Simulation summary

crystal, symmetry, case, method, remark, result
CaLaAsTe, R3m, -, r2SCAN+D3(BJ), -, lowest optical phonon at the zone centre (negative if imaginary) 94.38 cm⁻¹; mean electronic relative permittivity 8.639; long-wavelength refractive index (mean over directions) 2.939
YCo3B2, P6/mmm, -, vdW-DF-cx, -, spin moment of Co 0.00 μB
HfCrSb4, Cm, -, r²SCAN, -, shear modulus 32.4 GPa; Young's modulus 82.7 GPa; Poisson ratio 0.28; density 8.25 g/cm³; hydrostatic bulk modulus 59.3 GPa; universal anisotropy index 1.2
Si-Mg-Sr-O glass (cation ratio Si:Mg:Sr = 88:6:6), -, -, r²SCAN, a learned potential made the glass, theoretical gap with tail states 4.560 eV
Bi2(SeO3)3, "P21/c, no. 14", conduction-band electrons, HSE06, -, Seebeck coefficient at 300 K (doping 1e+18 per cm³) -626 μV/K; Seebeck coefficient at 300 K (doping 1e+19 per cm³) -428 μV/K; Seebeck coefficient at 300 K (doping 1e+20 per cm³) -232 μV/K
TiNb2Ir9, "P4/mmm, no. 123", -, r²SCAN, -, interband ε2 (0.5 eV) 22; interband ε2 (0.75 eV) 25; interband ε2 (1 eV) 35; interband ε2 (1.25 eV) 41; interband ε2 (1.5 eV) 24; interband ε2 (2 eV) 43
Au5Cu, Pmmm, -, r2SCAN+D4+SOC, -, volume 16.2 Å³/atom
Rb2GeTeO6, "R3, no. 146", -, r²SCAN, -, energy above hull 29 meV/atom; cohesive energy 4.07 eV/atom; density 5.01 g/cm³; formation energy with spin-orbit coupling -1.596 eV/atom
Sr2CuAu4Ge3, "P-4m2, no. 115", -, r²SCAN, -, states at the Fermi level 0.34 per eV per atom
Mg3Y2La, P4/mmm, -, optB88-vdW, -, density of states within about 0.2 eV of the Fermi level 1.179 states/eV per atom
LaAuAl, "Pnma, no. 62", "neutral lanthanum monovacancy, lanthanum chemical potential at its upper limit", r²SCAN, -, formation energy 2.49 eV
hexagonal Mo2GaC(10-10) on top of tetragonal TiAl(001), -, -, r2SCAN+rVV10, -, work of separation 3.78 J/m²; shortest distance across 2.11 Å; contact potential -0.44 eV
AgBI4, "I-4, no. 82", -, the RPA on the volume (on r2SCAN's orbitals), -, volume by the RPA 35.10 Å³ per atom
CuAuCl4, C2/c, -, r2SCAN+rVV10, -, electron effective mass 5.60 m_e
La2Rh3ZnAs4, "P-4m2, no. 115", -, r²SCAN, -, colour CIELAB (L*) 71; colour CIELAB (a*) -2; colour CIELAB (b*) 1; colour CIELAB (C*) 2
"Hg0.4375Cd0.5625Te/CdTe interface, coherently strained to (001)-oriented CdTe", -, -, HSE06 + spin-orbit coupling, -, electron barrier from the first layer into the second 0.526 eV; hole barrier from the first layer into the second 0.225 eV; theoretical first layer's gap 0.516 eV; theoretical second layer's gap 1.266 eV
Sc2Co2Ge, "Immm, no. 71", -, r²SCAN, -, unscreened plasma energy of free electrons 3.30 eV; least unscreened plasma energy over polarisations 1.86 eV; lowest plasmon 14.98 eV; sunlight absorbed by an opaque piece 45 %; daylight through a 10 nm film 23 %; width of hyperbolic range 0.23 eV
RaSrS2, "R-3m, no. 166", -, r2SCAN+rVV10, -, distance to the next valence band 0.00 eV
ordered La3AsTe0.5S1.5, "C2/m, no. 12", -, r2SCAN+rVV10, -, unscreened plasma energy of free electrons 3.24 eV; least unscreened plasma energy over polarisations 2.95 eV; lowest plasmon 1.67 eV; width of clear window above plasmon 0.00 eV; sunlight absorbed by an opaque piece 55 %; daylight through a 10 nm film 71 %
Y2Ni3Ga, P63/mmc, -, r²SCAN, -, width of hyperbolic range 0.00 eV; mean interband ε2 from 800 to 2500 nm 36
Sr3Ru2S7, I4/mmm, -, EV93, -, density of states within about 0.4 eV of the Fermi level 0.878 states/eV per atom
Sr2HgIrO6, "R-3, no. 148", -, r²SCAN, -, energy above hull 46 meV/atom; cohesive energy 4.51 eV/atom; density 7.87 g/cm³; formation energy with spin-orbit coupling -1.696 eV/atom
MgZr2, "I4/mmm, no. 139", -, r²SCAN, -, electrons outside the atoms per formula unit 0.11
Lu4In2O9, C2/c, -, HSE06, -, magnetic moment 0.00 μB/atom